Simulation summary

r2SCAN predicts that monoclinic Ba$_{3}$AlN$_{3}$ (No. 14) has a theoretical electronic band gap of 1.55 eV.
r2SCAN+SOC predicts that holes in CuAu-type copper indium diselenide (remark: The undoped crystal's own electrons and holes change the coefficient by 10 μV/K or more up to 10¹⁹ per cm³ at 300 K, up to 10²⁰ at 600 K and up to 10²⁰ at 900 K, and the second set's often at heavier doping and lower temperature too. Those values, of which some even have their sign reversed, hang on the gap, and on giving electrons and holes the same relaxation time. r2SCAN usually makes a gap too narrow) has a thermoelectric power (TEP) at room temperature with doping of 1e+18 per cubic centimetre of -41 uV/K, a thermoelectric power (TEP) at room temperature with doping of 1e+19 per cubic centimetre of 191 uV/K, a thermoelectric power (TEP) at room temperature with doping of 1e+20 per cubic centimetre of 169 uV/K and a thermoelectric power (TEP) at room temperature with doping of 1e+21 per cubic centimetre of 63 uV/K.
HSE06+D3(BJ) gives triclinic PtTeSeS$_{3}$ (No. 1) a V/N of 21.2 A^3/atom.
r2SCAN predicts that Hf3N (R-3c) has an average Hf Bader charge of 0.67 e and an average N Bader charge of -2.02 e.
r2SCAN+rVV10 predicts that monoclinic Hg$_{3}$GeTe$_{2}$F$_{6}$ (No. 12) has an average Hg Bader charge of 0.45 e, an average Ge Bader charge of 2.78 e, an average Te Bader charge of 0.22 e and an average F Bader charge of -0.76 e.
r2SCAN predicts that Ba3Pt2In9 (Immm) has a ratio of absorption cross-section to particle volume for a small sphere suspended in water at wavelengths of 400 to 700 nm of 17 μm²/μm³ and a ratio of absorption cross-section to particle volume for a small sphere suspended in water at wavelengths of 700 to 1350 nm of 5.1 μm²/μm³.
r2SCAN predicts that monoclinic ordered In$_{0.125}$Ga$_{0.875}$N (No. 8) has a largest longitudinal component of the piezoelectric stress tensor in any direction of 0.80 C m⁻², a piezoelectric coefficient d$_{33}$ maximized over crystal orientation of 3.0 pC/N, a largest shear piezoelectric strain coefficient of 4.7 pC/N, an absolute hydrostatic piezoelectric constant d$_{h}$ of 0.2 pC/N, a max. longitudinal piezo voltage constant g of 29.6 mV m/N and a largest electromechanical coupling k_t² of 1.7 %.
Slack's formula on r2SCAN's elastic constants gives Ca3Al3NbSi2O14 (P321) a Slack-model lattice thermal conductivity κ$_{L}$ at room temperature of 3.7 W m-1 K-1.
PBEsol+SOC predicts that trigonal PdAu$_{2}$AgIn (No. 156) has a theoretical electronic band gap of 0.00 eV.
optPBE-vdW predicts that cubic CdO2 (Pa-3) has a V/N of 13.2 A^3/atom.
r2SCAN shifted to the HSE06 gap gives Mg2NF (R-3m) a theoretical offset of the absorption onset above the band gap of 0.05 eV, an energy at which direct absorption first reaches 10 per micrometre of 4.91 eV, an absorption coefficient at 589 nm from direct transitions of 1.2 per μm and an ideal PCE at 0.5 μm absorber thickness (direct transitions only) of 18.1 %.
PBEsol predicts that rhombohedral perovskite potassium niobium oxide (-0.5% isotropic strain within the (10$\bar{1}$0) plane) has a lowest q = 0 optical phonon frequency ν$_{opt}$ (minus sign if imaginary) of 169.7 cm^-1, a direction-averaged lattice contribution to the thermal conductivity at room temperature of 8.658 W m-1 K-1, a phonon thermal conductivity perpendicular to the c-axis at room temperature of 8.190 W m-1 K-1, a phonon thermal conductivity along the c-axis at room temperature of 9.593 W m-1 K-1 and an average lattice thermal conductivity of the isotopically pure crystal at room temperature of 8.705 W m-1 K-1. Experiment gives unstrained KNbO3 (orthorhombic, Amm2) a thermal conductivity of 4 W/(m K).
r2SCAN gives cubic LiTiNiAl (No. 216) a formation energy from the elements of -0.48 eV per atom.
r2SCAN gives hexagonal Y$_{6}$FeGe$_{2}$ (No. 189) an orbital-resolved DOS at E$_{F}$ for Y 4d (eV⁻¹ per Y atom) of 0.53, an orbital-resolved DOS at E$_{F}$ for Fe 3d (eV⁻¹ per Fe atom) of 0.27, an orbital-resolved DOS at E$_{F}$ for Ge 4s (eV⁻¹ per Ge atom) of 0.008 and an orbital-resolved DOS at E$_{F}$ for Ge 4p (eV⁻¹ per Ge atom) of 0.15.
r2SCAN+SOC predicts that rhombohedral K$_{3}$MnCrO$_{8}$ (No. 160) (remark: The undoped crystal's own electrons and holes change the coefficient by 10 μV/K or more up to 10¹⁹ per cm³ at 900 K, and the second set's often at heavier doping and lower temperature too. Those values hang on the gap, and on giving electrons and holes the same relaxation time. r2SCAN usually makes a gap too narrow. HSE06 gives these bands a gap of 2.05 eV) has a Seebeck coefficient S of the undoped material at 600 K of 719 uV/K and a Seebeck coefficient S of the undoped material at 900 K of 483 uV/K.
r2SCAN gives In2Ga2AlAs5 (R3m) (on the lattice of In2Ga2AlP5) a theoretical direct gap E$_{g}$,dir of 0.871 eV.